First-principles data

With r2SCAN, we obtain for orthorhombic Sc₅Rh₃ (#65) a mean Bader basin volume (Sc) of 11.6 Å³ and a mean Bader basin volume (Rh) of 28.8 Å³.
Calculations on tetragonal Fe₆CoPt₂Rh (#99) with LDA yield a density of states within about 0.2 eV of the Fermi level of 1.017 states/eV per atom, a spin polarisation near the Fermi level of -14.70 % and a largest spin moment on one atom of 2.873 μB.
Calculations on orthorhombic Na₄AgF₅ (#71) with r²SCAN shifted to the HSE06 gap yield an onset of direct absorption at 1 per μm of 5.04 eV, a theoretical onset above band gap of 1.37 eV, an onset of direct absorption at 10 per μm of 7.04 eV, a direct absorption at 589 nm of 0.00 per μm and an efficiency of an ideal solar cell 0.5 μm thick by direct absorption of 0.0 %.
With r²SCAN+rVV10, we obtain for C19H14FeNO3Re (P-1) an electrons per atom (filled shells, N 2p) of 3.4, a band centre from the valence band top (filled shells, N 2p) of -4.39 eV, an electrons per atom (filled shells, H 1s) of 0.7, a band centre from the valence band top (filled shells, H 1s) of -7.14 eV, an electrons per atom (filled shells, Re 5d) of 5.7 and a band centre from the valence band top (filled shells, Re 5d) of -3.44 eV.